When Gd2CN2O2 [No. 164] is calculated with HSE06 (remark: other calculations of this phase find no net moment), the net moment is 14.0 μB/formula unit.
We ran r²SCAN on Al2Ni13 [No. 2] and found that its net moment is 6.52 μB/formula unit.
We ran r²SCAN on FeRhS4 [P21/c] and found that its net moment is 0.86 μB/formula unit.
When MgK2Te2 [No. 72] is calculated with r2SCAN+rVV10, the net moment is 0.00 μB/formula unit.
When MnRhB2P2 [Pm] is calculated with r²SCAN (remark: another spin order may be lower), the net moment is 2.23 μB/formula unit.
We ran r2SCAN+U on LiMn2P2O8 [No. 1] and found that its net moment is 9.00 μB/formula unit.
We ran r2SCAN+rVV10 on Pb2InTaO6 [Fm-3m] and found that its net moment is 0.00 μB/formula unit.
We ran r²SCAN on ZrRe12Tc12Ge4 [I-43m] and found that its net moment is 0.00 μB/formula unit.
We ran SCAN on HfO2 [R-3] and found that its net moment is 0.00 μB/formula unit.
We ran rev-vdW-DF2 on Ga6SnO10F2 [C2/m] and found that its net moment is 0.00 μB/formula unit.
We ran r2SCAN+U on VAgTl2Cl6 [No. 12] and found that its net moment is 0.00 μB/formula unit.
We ran r2SCAN+rVV10 on NbK2Cl6 [No. 128] and found that its net moment is 1.00 μB/formula unit.
We ran r²SCAN on Si3N4 [No. 12] and found that its net moment is 0.00 μB/formula unit.
We ran r2SCAN+U on FeLi3F5 [No. 80] (remark: the magnetic order is undecided) and found that its net moment is 4.00 μB/formula unit.
When Sn5O6 [No. 4] is calculated with r²SCAN, the net moment is 0.00 μB/formula unit.
We ran r²SCAN on IrK4S4 [No. 12] (remark: not the ground state) and found that its net moment is 3.00 μB/formula unit.
We ran r²SCAN on RbC2O4F [P4/mbm] and found that its net moment is 0.00 μB/formula unit.
We ran r2SCAN+rVV10 on Sc4Ba3O9 [No. 148] and found that its net moment is 0.00 μB/formula unit.
We ran revTPSS on Mo2Nb2Se5Te3 [No. 156] and found that its net moment is 0.01 μB/formula unit.
We ran r²SCAN on CaGe [No. 63] and found that its net moment is 0.00 μB/formula unit.
We ran r²SCAN on RhTcZr2 [No. 225] and found that its net moment is 0.00 μB/formula unit.
We ran r²SCAN on In3Ni2Sc3 [No. 189] and found that its net moment is 0.00 μB/formula unit.
We ran r²SCAN on InTiHf2 [No. 123] and found that its net moment is 0.00 μB/formula unit.
We ran r²SCAN on Ni9CoIn2 [No. 123] (remark: another spin order may be lower) and found that its net moment is 6.36 μB/formula unit.
When BaCdO4 [No. 88] is calculated with r2SCANh, the net moment is 0.00 μB/formula unit.
We ran r2SCAN+rVV10 on NiK2Br6 [No. 225] and found that its net moment is 4.00 μB/formula unit.
When Sr3Ga2Ge4O14 [P321] is calculated with PBEsol, the net moment is 0.00 μB/formula unit.
When SnAlCuS4 [No. 74] is calculated with r²SCAN, the net moment is 0.00 μB/formula unit.
When Nb4Ir2N3 [No. 160] is calculated with r²SCAN, the net moment is 0.00 μB/formula unit.
When AlGaN2 [No. 33] is calculated with r2SCAN+rVV10, the net moment is 0.00 μB/formula unit.
We ran HSE06 on BeZnO2 [No. 122] and found that its net moment is 0.00 μB/formula unit.
We ran r2SCAN+rVV10 on TaCu2Se4 [No. 111] and found that its net moment is 0.67 μB/formula unit.